DFT results

Compound & Symmetry & Case & measured & Functional & Remark & Result \\
\hline
CrCo₃As₄ & Pm & - & - & r²SCAN & - & C44 52.1 GPa; C55 103 GPa; C66 103 GPa; C15 2.8 GPa; C25 2.3 GPa; C35 2.6 GPa \\
Sc₃GaS₆ & R3 & - & - & TASK & - & calculated energy difference ΔEg between the smallest direct and fundamental band gaps in TASK 0.46 eV \\
monoclinic zirconia & - & - & linear thermal expansion coefficient = 7.56 10⁻⁶/K (monoclinic) & r²SCAN & - & orientation-averaged linear expansion coefficient α(300 K) 6.1 10⁻⁶/K; mean coefficient of linear thermal expansion from 300 to 1000 K 7.3 10⁻⁶/K; direction-averaged linear thermal expansivity at 300 K from a full quasi-harmonic calculation 6.1 10⁻⁶/K; average Gruneisen parameter at 300 K 1.26; rate of pressure rise with temperature at constant volume at 300 K 3.3 MPa/K; ZPE-induced relative change in equilibrium volume 0.64 % of volume \\
Mn₅FeCo₄ & P4/mmm & - & - & r²SCAN & - & crystal density 7.92 g/cc; ΔE vs. competing phases 166 meV/atom; atomisation energy per atom 4.03 eV per atom; Fermi-level density of states 0.65 per eV per atom \\
BeGaBO₄ & I2₁2₁2₁ & - & - & HSE & - & calculated Eg^dir 6.34 eV \\
Nb₂Mo₃Si & Cmmm & - & - & HSE & - & bulk modulus K 235 GPa \\
Hf2In2N & R-3m & - & - & r²SCAN & - & lowest zone-center optical phonon frequency (negative if imaginary) 57.56 1/cm \\
TeO3 & P6322 & at 300 K & - & r²SCAN & - & intragranular κ_lat along the a axis (grain size 100 nm) 13 W/m-K; single-grain lattice thermal conductivity κl (b axis, 100 nm grain) 13 W/m-K; lattice thermal conductivity along the c axis within a single 100 nm grain 37 W/m-K \\
Rb4SbBr & C2/c & - & - & r²SCAN+rVV10 & - & calculated bandgap 0.25 eV \\
Ti2.25Fe0.75AlC & Pm-3m & random alloy & - & r²SCAN & - & mixing energy 36.9 meV/atom; alloy interaction parameter 0.328 eV per shared site; crystal density 4.55 g/cc; (V − V_Vegard)/V_Vegard 1.4 % \\
K₃InF₆ & Pn-3 & - & - & r²SCAN & - & crystal density 3.19 g/cc; atomisation energy per atom 4.00 eV per atom \\
Mn₄P₂O₉ & Pnma & - & - & r²SCAN & - & calculated bandgap 1.59 eV \\
Ti3V2O9 & C2/c & at 600 K & - & r²SCAN+U & - & median mean free path of heat-carrying phonons 16 nm; median group velocity of heat-carrying phonons 4.2 km/s; median relaxation time τ of the heat carriers 2.6 ps \\
Tl₂EuCl₈ & P2/c & - & - & r²SCAN+rVV10 & - & maximum ρλ over the transport axes 281 ×10⁻¹⁶ Ω m² \\
C₁₅H₈ClN₂O₃Re & C2/m & - & - & r²SCAN+rVV10 & - & zz component of the N electric-field-gradient tensor in its principal axis system -5.23 ×10²¹ V/m²; N quadrupolar asymmetry parameter ηQ 0.03; magnitude of the N quadrupole coupling constant 2.59 MHz; maximum nitrogen nuclear quadrupole resonance (NQR) frequency 1.96 MHz; zz component of the Re electric-field-gradient tensor in its principal axis system 11.0 ×10²¹ V/m²; Re quadrupolar asymmetry parameter ηQ 0.18 \\
Mn₄Co₁₁Ge₅ & R-3m & - & - & r²SCAN & - & shortest Co–Co bond length 2.40 Å; dNN(Co–Ge) 2.41 Å; dNN(Mn–Co) 2.46 Å \\
SrMgGa₃ & Cmcm & - & - & r²SCAN & - & real part of the relative permittivity at 633 nm 0.97; ε″(633 nm) 17 \\
(110) Cr₃Ga surface & Pm-3n & top layer half a layer of Ga, then 2 Cr & - & r²SCAN & - & workfunction 4.37 eV \\
Sc₂N & R-3m & - & - & r²SCAN & - & G 56.1 GPa; Young's modulus E 143 GPa; Poisson's ratio ν 0.27; crystal density 3.60 g/cc; K 104 GPa; universal anisotropic index 2.8 \\
(10-11) ordered In₁.₅Ga₀.₅O₃ surface & R-3 & top layer half a layer of Ga, then O, from the bulk band edges & - & r²SCAN & - & surface ionization energy 7.05 eV \\
Ni₂In₃ & P-3m1 & - & - & r²SCAN & - & intraband plasma frequency Ωp 5.2 eV; RMS Fermi speed 0.76 ×10⁶ m/s; N_↑(EF) + N_↓(EF) 0.31 per eV per atom; electron-phonon coupling strength 0.16; transport electron-phonon coupling constant 0.17; median phonon energy weighted by α_tr²F(ω)/ω 16 meV \\
Ba₂Pt₄AuSn₃ & P-4m2 & - & - & r²SCAN & - & mean Ba Bader volume 25.1 Å^3; mean Pt Bader volume 26.0 Å^3; mean Au Bader volume 23.1 Å^3; mean Sn Bader volume 20.7 Å^3 \\
GeBi₂Se₂Te₂ & R-3m & under 6 GPa pressure & - & PET-MAD-S 1.6 (machine-learned potential) & - & mean atomic volume 25.8 Å3/atom \\
PtSeS & R-3m & - & - & r²SCAN+rVV10 & - & ΔE_hull 26 meV/atom; atomisation energy per atom 4.38 eV per atom; crystal density 8.10 g/cc; ΔEf with SOC -0.415 eV per atom \\
Ca₄NiO₆ & R-3c & Nd substitutional on Ca, crystallographic site 18e, x/a = 0.37, y/b = 0, z/c = 0.25 & - & r²SCAN with HSE06 band edges & further charges may be stable & E_ZPL (hole capture, initial charge 0) 2.12 eV; lattice relaxation energy for hole capture by the 0 charge state 0.73 eV; average phonon energy ⟨ħω⟩ for hole trapping at a defect of charge 0 55 meV; lower limit of the Huang-Rhys parameter for hole capture at q = 0 13.1; classical energy barrier for hole capture by multiphonon emission at charge 0 0.67 eV; emission peak energy for radiative hole capture in charge state 0 1.39 eV \\
ordered In₀.₅Al₀.₅S & C2/m & - & - & HSE & - & calculated Eg^dir 2.16 eV; calculated band gap including spin-orbit coupling 2.04 eV \\
ZnAu₂F₈ & P2₁/c & Zn vacancy, defect formation energy minimized over growth conditions & - & r²SCAN with HSE06 band edges & further charges may be stable & formation energy (charge -1, Fermi level at VBM) 3.70 eV; formation energy (charge -2, Fermi level at VBM) 6.20 eV \\
amorphous Ge25In16Sb11Se48 & - & - & - & r²SCAN+rVV10 & a learned potential made the glass & volumetric mass density 5.30 g/cc \\
AgCu₄PtSn₂ & Pmm2 & - & - & PET-OMat-S (machine-learned potential) & - & formation enthalpy -0.07 eV per atom \\
monoclinic ZrSe₃(001)/orthorhombic BiVO₄(010) interface & - & - & - & r²SCAN+rVV10 with HSE06 band edges & - & valence band offset (ZrSe₃ relative to BiVO₄) 2.23 eV \\
Sc₂IF₅ & P4/mmm & - & - & a fit to the RPA's screening (on r²SCAN's bands) & - & inverse screening length 1.23 Å⁻¹ \\
vaesite (nickel disulfide) & - & - & bulk modulus = 109 GPa (vaesite, linear P-V fit to 4 GPa, static compression) & r²SCAN & - & bulk modulus K 94 GPa \\